- YSc$_2$Sb (Cmcm): r2SCAN+rVV10 minimum Sc–Sc interatomic distance 3.08 Å, first-neighbor distance r(Sc–Sb) 3.09 Å, first-neighbor distance r(Y–Sb) 3.14 Å
- K$_3$NpSb$_2$Se$_6$ (C2/m): r2SCAN+rVV10 calculated lowest direct bandgap 1.18 eV, calculated energy gap including spin-orbit interaction 0.85 eV
- FeIrAl$_2$ (I4/mmm): DFT (r2SCAN) logarithmic volume derivative of the magnetic moment 2.52, B 199 GPa
- Y4AlSb (F-43m): DFT (r2SCAN) local magnetic moment on Al 0.06 Bohr magnetons
- Au(001)/NiGe(011) stack: r2SCAN+rVV10 work of separation 2.25 J/m^2, work of adhesion (limited to the metal's work of cohesion) 2.25 J/m^2, wetting angle θ 52 deg, interface spacing 1.68 Å
- Co(0001)/TiN(001) stack: r2SCAN+rVV10 work of separation 2.66 J/m^2, work of adhesion (limited to the metal's work of cohesion) 2.66 J/m^2, wetting angle θ 87.6 deg, interface spacing 2.11 Å
- Na3PaCl7 (Cm): r2SCAN+rVV10 magnetization 0.041 T
- Ca$_2$ZnO$_3$ (P-3m1): PBEsol+D3(BJ) volume per atom 11.8 Å³/atom
- MgAgAu2Al2 (P-3m1): DFT (r2SCAN) (remark: metallic, and in good metals electrons carry most of the heat) carrier thermal conductivity at 300 K according to the Wiedemann–Franz law 84 W/(m K), B/G 2.81, longitudinal speed of sound 4.02 km/s, v$_t$ 1.98 km/s, average sound velocity 2.22 km/s, Debye temp. 258 K, minimum lattice thermal conductivity 0.68 W/(m K)
- Y$_2$Au$_4$Al (R-3m): DFT (r2SCAN) bare plasma frequency ω$_{pl}$ 3.85 eV, square root of the mean-square Fermi velocity 5.27 ×10⁵ m/s, resistivity–mean free path product (ρλ) 20.2 ×10⁻¹⁶ Ω m², min. plasma freq. 3.31 eV, largest intraband plasma frequency 4.10 eV, ρλ along the most favorable axis 19.1 ×10⁻¹⁶ Ω m²
- Ca$_2$[B$_3$O$_3$(OH)$_6$](OH)·3H$_2$O (P-1): r2SCAN shifted to the HSE06 gap principal refractive index at 589 nm approximately along b* 1.56, refractive index at 589 nm in a direction 35° from the a axis 1.57, index of refraction at 589 nm for light polarized 13° from the c-axis 1.58
- BaMo$_4$O$_8$(PO$_4$)$_2$ (I-42m), Va$_{O}$ defect, 8i site at (0.13, 0.13, 0.59), under the growth conditions most favorable for the defect: r2SCAN with HSE06 band edges defect formation energy of the +2 charge state for E$_F$ at the valence band edge 0.78 eV, defect formation energy of the +1 charge state for E$_F$ at the valence band edge 1.12 eV, defect formation energy of the 0 charge state for E$_F$ at the valence band edge 2.29 eV, defect formation energy of the -1 charge state for E$_F$ at the valence band edge 5.11 eV
- Ba$_2$NiIrZn$_6$ (R-3m): DFT (r2SCAN) B$_0$ 63 GPa
- Hf$_2$Ta$_3$MoC$_6$ (P-3m1): SevenNet-l3i5 (machine-learned potential) second-order elastic constant C$_{44}$ 186.8 GPa, ν (Hill average) 0.290, speed of sound (longitudinal, polycrystalline) 6.353 km/s, shear sound speed (polycrystalline) 3.453 km/s, Debye temperature (elastic) 507.7 K
- Ca$_2$CuGe$_3$ (P6/mmm): DFT (r2SCAN) real part of the dielectric constant at a wavelength of 633 nm 15, optical dielectric constant (imaginary part, 633 nm) 15
- Ir2CuZn5 (I4/mmm): DFT (r2SCAN) rigidity modulus 68.5 GPa, modulus of elasticity in tension 182 GPa, negative ratio of transverse to axial strain 0.33, ρ$_{calc}$ 12.1 g/cc, B 176 GPa, universal anisotropy factor A$_U$ 0.69